formula	symmetry	case	functional	remark	result	observed
YNi<sub>2</sub>Ge<sub>2</sub>	I4/mmm, no. 139	-	r2SCAN	-	1D u<sub>rms</sub>(Y) at 298 K 0.080 Å; 1D u<sub>rms</sub>(Ni) at 298 K 0.095 Å; 1D u<sub>rms</sub>(Ge) at 298 K 0.085 Å	-
CrNbF<sub>6</sub>	I4/mmm, no. 139	-	HSE06	-	largest magnitude of the magnetisation integrated over one Cr-centred atomic sphere 3.13 Bohr magnetons; largest magnitude of the magnetisation integrated over one Nb-centred atomic sphere 0.47 Bohr magnetons	-
C14 WBe2	P63/mmc	(0001) surface	r2SCAN	-	surface energy 3.17 J/m2	-
CaTh<sub>3</sub>N<sub>4</sub>	P6<sub>3</sub>/mmc, no. 194	(0001) surface	r2SCAN	-	E<sub>vac</sub> − E<sub>F</sub> 3.01 eV	-
KSrPTe<sub>4</sub>	P2<sub>1</sub>/m, no. 11	-	r2SCAN+rVV10	-	formation enthalpy -0.80 eV/atom	-
Na3MnCr2S6	C2/m	-	r2SCAN	-	E<sub>hull</sub> 18 meV per atom; atomization energy per atom 3.81 eV/atom; mass per unit volume 3.22 g/cm^3	-
KPmIn<sub>2</sub>I<sub>6</sub>	R3, no. 146	-	HSE06	4f levels left out	calculated minimum direct band gap 3.11 eV; calculated band gap in the presence of spin-orbit coupling 2.96 eV; calculated smallest direct gap including spin–orbit coupling (SOC) 3.03 eV	-
alpha-quartz silicon dioxide	P3<sub>2</sub>21, no. 154	pair made of an O vacancy and a P-on-Si substitution (V<sub>O</sub>–P<sub>Si</sub>)	r2SCAN	-	pair binding energy for P<sub>Si</sub><sup>1+</sup> + V<sub>O</sub><sup>0</sup> ⇌ (P<sub>Si</sub>-V<sub>O</sub>)<sup>1+</sup> (positive means attraction) 0.59 eV; pair binding energy for P<sub>Si</sub><sup>0</sup> + V<sub>O</sub><sup>0</sup> ⇌ (P<sub>Si</sub>-V<sub>O</sub>)<sup>0</sup> (positive means attraction) 1.43 eV	-
La<sub>2</sub>Cu<sub>2</sub>Ga	Immm, no. 71	-	r2SCAN	-	formation enthalpy -0.35 eV/atom	-
Ta<sub>3</sub>Mo<sub>3</sub>B<sub>4</sub>	Amm2, no. 38	-	r2SCAN	-	Re(ε) at 633 nm 4.4; imaginary part of the dielectric function at 633 nm 23	-
In<sub>2</sub>MnZr<sub>2</sub>S<sub>6</sub>	C2/m, no. 12	-	HSE06	not the ground state	minimum nearest-neighbour distance 2.561 Å	-
MgCdSc3Ag	I4/mmm	-2% biaxial strain in the (110) plane	r2SCAN	-	atomic volume 21.1 Å³ per atom	-
Ba<sub>7</sub>Ir<sub>6</sub>O<sub>19</sub>	C2/m, no. 12	(201) surface, BaO termination above Ir	r2SCAN	-	vertical relaxation of surface oxygen (negative towards the centre of the slab) -0.16 Å; vertical relaxation of surface barium (negative towards the centre of the slab) -0.27 Å	-
ZrNbN<sub>2</sub>	P4/mmm, no. 123	anion: N	r2SCAN	-	reaction energy for hydrolysis to NH<sub>3</sub> -1.51 eV per H₂O	-
RaAuF6	P-1	-	HSE06	-	largest magnitude of the magnetisation integrated over one Au-centred atomic sphere 0.41 Bohr magnetons; largest magnitude of the magnetisation integrated over one F-centred atomic sphere 0.21 Bohr magnetons	-
ordered Bi<sub>2</sub>Te<sub>0.5</sub>S<sub>2.5</sub>	P2<sub>1</sub>/m, no. 11	-	r2SCAN+rVV10	-	mass per unit volume 6.80 g/cm^3; energy relative to competing phases 37 meV per atom; atomization energy per atom 3.20 eV/atom	-
tetragonal tungsten disilicide	-	-	r2SCAN	-	calculated band gap in the presence of spin-orbit coupling 0.00 eV	WSi2 (hexagonal, P6222): band gap 0.4 eV (film, resistivity vs temperature)
Sc<sub>2</sub>FeIn	P4/mmm, no. 123	-	r2SCAN	-	magnetic moment 0.00 μB per atom	-
MgPd5Te	P4/mmm	-	PET-OMat-S (machine-learned potential)	-	bulk elastic modulus 120 GPa	-
Cs<sub>2</sub>U<sub>3</sub>RuO<sub>12</sub>	R-3m, no. 166	-	r2SCAN	-	V<sub>zz</sub>(Cs) 0.91 ×10²¹ V/m²; cesium electric field gradient (EFG) asymmetry parameter 0.27; absolute value of the nuclear quadrupole coupling constant of cesium 0.075 MHz; Cs NQR frequency ν<sub>NQR</sub> (highest line) 0.016 MHz; V<sub>zz</sub>(Ru) 8.42 ×10²¹ V/m²; ruthenium electric field gradient (EFG) asymmetry parameter 0.01	-
ZnSbF<sub>7</sub>	Imma, no. 74	-	r2SCAN	-	1D u<sub>rms</sub>(Zn) at 0 K 0.047 Å; 1D u<sub>rms</sub>(Sb) at 0 K 0.041 Å; 1D u<sub>rms</sub>(F) at 0 K 0.074 Å	-
Ba2InAlO5	P63/mmc	(0001) surface, ending in half a plane of BaO over Al, from the bulk band edges	HSE06	-	surface EA 1.60 eV	-
ZnSiPAs	Cc, no. 9	-	PBEsol	doubtful	ε(0) 13.4	-
MnTi<sub>4</sub>S<sub>8</sub>	C2/m, no. 12	-	r2SCAN	-	G-modulus 40.0 GPa; Young modulus 95.7 GPa; Poisson's ratio (μ) 0.20; mass per unit volume 3.44 g/cm^3; inverse volume compressibility 49.4 GPa; universal anisotropy index A^U 0.86	-
SnSi<sub>4</sub>C	Imm2, no. 44	8 GPa	LDA	-	atomic volume 16.9 Å³ per atom	-
Ba<sub>3</sub>NbAs<sub>3</sub>O	Pnma, no. 62	300 K	r2SCAN+rVV10	-	phonon thermal conductivity 2.1 W/(m·K); isotope-pure lattice thermal conductivity (LTC) 2.1 W/(m·K); phonon thermal conductivity for a grain size of 100 nm 1.5 W/(m·K); phononic thermal diffusivity 1.7 mm²/s; volumetric heat capacity at constant volume 1.22 MJ/(m³ K); anharmonic linewidth/frequency (heat-capacity-weighted, %) 1.3	-
Sc<sub>2</sub>InAl<sub>3</sub>N<sub>6</sub>	P3m1, no. 156	-	PBEsol	-	lowest optical phonon frequency at Γ (imaginary shown as negative) 93.60 1/cm; relative permittivity ε<sub>r</sub> (electronic contribution, averaged over directions) 7.685; isotropic average of the lattice thermal conductivity tensor at 300 K 10.58 W/(m·K); lattice contribution to the thermal conductivity normal to the c axis at 300 K 11.85 W/(m·K); directionally averaged lattice thermal conductivity at 300 K without isotope scattering 10.59 W/(m·K); isotropically averaged refractive index n(λ → ∞) 2.772	-
Zn2Sn2Sb3As	C2	-	r2SCAN	-	formation enthalpy -0.14 eV/atom	-
Pb<sub>2</sub>Hg<sub>2</sub>ZnTe<sub>5</sub>	I-4m2, no. 119	-	MACE-MPA-0 (machine-learned potential)	-	formation enthalpy -0.23 eV/atom	-
Zr<sub>6</sub>TiSb<sub>2</sub>	P-62m, no. 189	-	r2SCAN	-	optical absorption per unit volume of a small spherical particle in water between 400 and 700 nm 15 μm²/μm³; optical absorption per unit volume of a small spherical particle in water between 700 and 1350 nm 4.1 μm²/μm³	-
Cu<sub>4</sub>HfS<sub>4</sub>	I-42m, no. 121	300 K	r2SCAN	-	50% quantile of the κ<sub>L</sub>-weighted phonon frequency distribution for a 100 nm grain size 41 1/cm; 90% quantile of the κ<sub>L</sub>-weighted phonon frequency distribution for a 100 nm grain size 109 1/cm	-
YMgGa	P-62m, no. 189	-	r2SCAN	-	optical absorption per unit volume of a small spherical particle in water between 400 and 700 nm 15 μm²/μm³; optical absorption per unit volume of a small spherical particle in water between 700 and 1350 nm 3.5 μm²/μm³	-